{"formula": "PtGa", "sg": "P213", "xc": "r2SCAN", "cell volume [Å³]": 119.2, "number of atoms in the cell": 8, "volume per atom [Å³]": 14.90}